- Pd₁₃In₃ [No. 38]: r²SCAN mean Bader charge (Pd) -0.19 e, mean Bader charge (In) 0.84 e
- BaZn₂GaAl [No. 119]: r²SCAN mean Bader charge (Ba) 1.19 e, mean Bader charge (Zn) -0.65 e, mean Bader charge (Ga) -0.36 e, mean Bader charge (Al) 0.46 e
- USe₂Cl [No. 63]: r2SCAN+rVV10 mean Bader charge (U) 2.04 e, mean Bader charge (Se) -0.72 e, mean Bader charge (Cl) -0.61 e
- Sc₂(SeO₃)₃·3H₂O [No. 161]: r²SCAN mean Bader charge (Sc) 2.18 e, mean Bader charge (H) 0.64 e, mean Bader charge (Se) 2.11 e, mean Bader charge (O) -1.21 e